First-principles data

Within MACE-MPA-0 (machine-learned potential), Co$_{6}$Zn$_{3}$Si$_{2}$Ge (Cmmm) is found to have a volume of the conventional unit cell (24 atoms) of 274.4 Å³.
Within r2SCAN+rVV10, V$_{3}$PdSb$_{3}$ (P3$_{1}$12) is found to have a unit-cell volume (42 atoms) of 812.3 Å³.
Within GGA-PBE, CsMg$_{4}$Sb$_{3}$ (P4/mmm) is found to have a conventional cell volume of 263.4 Å³ and a number of formula units Z of 1.
HfNbTi$_{2}$C$_{4}$ (Pmm2) was studied in GGA-PBEsol, where its cell volume (Z = 1) equals 86.22 Å³.
CrNiPd4 (C2/m) was studied in r²SCAN, where its cell volume V (Z = 2) equals 170.5 Å³.
zinc-blende indium phosphide was studied in GGA-PBE, where its cell volume equals 212.2 Å³ and its number of atoms in the cell equals 8.
manganese telluride (Cmcm) was studied in MACE-MPA-0 (machine-learned potential) (remark: doubtful), where its unit cell volume (8 atoms) equals 191.4 Å³.
LiGdHg7Cd7Te8Se8 (P1) was studied in r2SCAN+rVV10, where its volume of the conventional unit cell (32 atoms) equals 993.0 Å³.
InGa$_{2}$ (I4/mmm) was studied in PET-OMat-S (machine-learned potential), where its unit cell volume (Z = 2) equals 132.9 Å³.
Tl$_{2}$SbBi (P$\bar{4}$m2) was studied in r²SCAN, where its cell volume V (Z = 1) equals 157.3 Å³.
MgLaSn$_{2}$ (P4/mmm) was studied in MACE-MPA-0 (machine-learned potential), where its unit cell volume (4 atoms) equals 107.4 Å³.
Within r2SCAN+rVV10, YAu$_{3}$P$_{2}$ (P$\bar{3}$m1) is found to have a unit-cell volume of 234.1 Å³, a number of formula units Z of 2 and a volume per atom of 19.51 Å³.
Within r²SCAN, BaSnAs$_{2}$ (C2/c) is found to have a volume of the unit cell of 2049 Å³, a number of formula units Z of 16 and a volume per atom of 32.01 Å³.
Within HSE, LuCuO$_{3}$ (Pnma) is found to have a unit cell volume of 219.6 Å³ and a number of formula units Z of 4.
CuNiV$_{2}$O$_{7}$ (Cc) was studied in HSEsol, where its conventional cell volume equals 569.6 Å³, its number of formula units Z equals 4 and its volume per atom equals 12.95 Å³.
GeSi$_{7}$C$_{8}$ (P3m1) was studied in HSE, where its unit cell volume equals 167.5 Å³ and its number of formula units Z equals 1.